We ran DFT (PBEsol) on InAl$_{3}$As$_{3}$Sb (space group Cm) (remark: doubtful: two programs disagree under PBEsol) and found that its unit-cell volume (16 atoms) is 409.5 Å³.
When ZnGeN$_{2}$ (space group R3m) is calculated with PET-MAD-S 1.6 (machine-learned potential), the cell volume V (hexagonal axes, 12 atoms) is 138.3 Å³.
When Sr$_{2}$NiSeO$_{6}$ (space group I4/m) is calculated with SevenNet-0+D3(BJ) (machine-learned potential) (remark: not the ground state), the unit cell volume (20 atoms) is 235.0 Å³.
When A15 V3Ga (space group Pm-3n) is calculated with rVV10, the volume of the conventional unit cell (Z = 2) is 110.3 Å³.
When PtSe (space group R-3m) is calculated with r2SCAN+D3(BJ), the volume of the conventional unit cell (hexagonal axes, 12 atoms) is 235.2 Å³ and the volume per atom is 19.60 Å³.
When CaPb$_{3}$F$_{8}$ (space group Pm$\bar{3}$m) is calculated with hybrid DFT (HSE06), the unit cell volume is 198.7 Å³, the number of formula units Z is 1 and the volume per atom is 16.56 Å³.
We ran hybrid DFT (HSE06) on CaTi$_{2}$O$_{5}$ (space group C2) and found that its unit cell volume is 567.8 Å³ and its number of atoms in the cell is 48.
We ran DFT (r2SCAN) on Ti$_{6}$OsSb (space group Pm$\bar{3}$) and found that its unit cell volume (8 atoms) is 133.0 Å³.
We ran BEEF-vdW on Pb$_{2}$CdSnTe$_{4}$ (space group R$\bar{3}$m) and found that its unit cell volume (hexagonal axes, Z = 3) is 818.7 Å³ and its volume per atom is 34.11 Å³.
We ran PET-OMat-S (machine-learned potential) on In$_{2}$SeS (space group Pmn2$_{1}$) and found that its cell volume V is 222.9 Å³ and its number of atoms in the cell is 8.
When Ga$_{2}$AlPN$_{2}$ (space group Imm2) is calculated with DFT (PBEsol), the cell volume (12 atoms) is 165.0 Å³ and the volume per atom is 13.75 Å³.
We ran DFT (r2SCAN) on BaMg$_{5}$Au$_{3}$ (space group Cmcm) and found that its unit cell volume is 852.5 Å³ and its number of formula units Z is 4.
When NdMn$_{2}$Si$_{3}$ (space group I4/mmm) is calculated with DFT (PBE), the cell volume (24 atoms) is 406.8 Å³ and the volume per atom is 16.95 Å³.
We ran DFT (PBEsol) on VRh$_{2}$ (space group Fmmm) (remark: doubtful: it relaxed to a cell whose proportions differ from the given one's by over 8%) and found that its cell volume V (12 atoms) is 159.8 Å³.
When Mg3ZnO4 (space group C2/m) is calculated with MACE-MPA-0 (machine-learned potential), the cell volume V is 156.1 Å³ and the number of formula units Z is 2.
We ran r2SCAN+U on Mn$_{3}$VO$_{6}$ (space group Ia$\bar{3}$) and found that its cell volume V is 848.0 Å³, its number of atoms in the cell is 80 and its volume per atom is 10.60 Å³.
When SrPbTi2O6 (space group Fm-3m) is calculated with DFT (r2SCAN), the unit cell volume is 482.4 Å³ and the number of formula units Z is 4.
We ran r2SCAN+rVV10 on CsK4NaIn2NHS5 (space group P1) and found that its conventional cell volume is 402.0 Å³ and its number of atoms in the cell is 15.
When CaAl$_{2}$SiSn (space group P3m1) is calculated with PET-OMAD-S (machine-learned potential), the conventional cell volume is 115.1 Å³ and the number of formula units Z is 1.
When CoNi$_{3}$Ga$_{4}$Ge$_{4}$ (space group I$\bar{4}$2m) is calculated with hybrid DFT (HSE06), the unit cell volume (24 atoms) is 344.3 Å³ and the volume per atom is 14.35 Å³.
We ran DFT (PBEsol) on Pt2Pd6SiGe7 (space group Cm) and found that its volume of the unit cell (32 atoms) is 504.2 Å³.
When rock-salt AgBr (space group Fm-3m) is calculated with DFT (PBE), the volume of the conventional unit cell is 197.0 Å³ and the number of atoms in the cell is 8.
We ran DFT (PBEsol) on In$_{4}$GaN$_{5}$ (space group C2/m) and found that its unit-cell volume is 239.1 Å³ and its number of formula units Z is 2.
When gamma-Bi$_{2}$WO$_{6}$ is calculated with RPBE, the volume of the unit cell (36 atoms) is 563.4 Å³ and the volume per atom is 15.65 Å³.